| Crystal | Space group | System | Method | Theoretical Eg (direct) [eV] | expt. |
|---|---|---|---|---|---|
| R-diniobium pentoxide | C2/m, monoclinic | -1.5% biaxial strain in the (100) plane | r2SCAN+rVV10 | 3.228 | unstrained Nb2O5 (orthorhombic, Pbam): band gap = 3.5 eV |